First-principles data

| Formula | Space group | Method | Result |
|---|---|---|---|
| GaBiCl<sub>6</sub> | Cm | rev-vdW-DF2 | unit-cell volume 477.9 Å³; number of atoms in the cell 16 |
| CsCl-type caesium auride | Pm-3m | LDA | cell volume (Z = 1) 62.00 Å³ |
| CuAu | Pm-3m | r2SCAN | cell volume 29.05 Å³; number of atoms in the cell 2; volume per atom 14.52 Å³ |
| Au<sub>3</sub>Cu<sub>12</sub>Ni | P4/mmm | r2SCAN | cell volume V 200.6 Å³; number of formula units Z 1; volume per atom 12.54 Å³ |
| Pt<sub>2</sub>Hf | I4/mmm | WC | unit-cell volume (6 atoms) 101.6 Å³ |
| Ag<sub>2</sub>ErLaSi<sub>2</sub> | P-3m1 | r2SCAN | cell volume V 132.0 Å³; number of atoms in the cell 6; volume per atom 21.99 Å³ |
| Ga<sub>2</sub>Mg<sub>3</sub>O<sub>6</sub> | R3m | HSE06 | unit cell volume (hexagonal axes) 364.5 Å³; number of formula units Z 3; volume per atom 11.05 Å³ |
| SnSrNa<sub>2</sub>S<sub>4</sub> | Fmm2 | r2SCAN+rVV10 | conventional cell volume 744.3 Å³; number of atoms in the cell 32 |
| Ti<sub>2</sub>B | R-3m | r2SCAN | unit cell volume (hexagonal axes) 128.4 Å³; number of formula units Z 3; volume per atom 14.26 Å³ |
| Co<sub>2</sub>PrSi<sub>2</sub> | I4/mmm | SevenNet-0 (machine-learned potential) | conventional cell volume 157.7 Å³; number of atoms in the cell 10 |
| Co<sub>2</sub>Ru<sub>4</sub>NbW | Pmm2 | PBEsol | unit-cell volume (Z = 1) 106.0 Å³; volume per atom 13.25 Å³ |
| In<sub>7</sub>P<sub>6</sub>As | Cm | PET-MAD-S 1.6 (machine-learned potential) | conventional cell volume 730.2 Å³; number of formula units Z 2; volume per atom 26.08 Å³ |
| In<sub>2</sub>CaTe<sub>4</sub> | I422 | PET-MAD-S 1.6+D3(BJ) (machine-learned potential) | unit cell volume 465.5 Å³; number of atoms in the cell 14 |
| AuCs<sub>2</sub>SbI<sub>6</sub> | P4/mmm | PBEsol | volume of the unit cell 410.6 Å³; number of formula units Z 1 |
| AlRhMo<sub>2</sub> | P4/mmm | PET-OMAD-S (machine-learned potential) | unit cell volume 58.21 Å³; number of formula units Z 1 |
| InAlBAs3 | P3m1, #156 | MS0 | unit cell volume (Z = 1) 129.6 Å³; volume per atom 21.61 Å³ |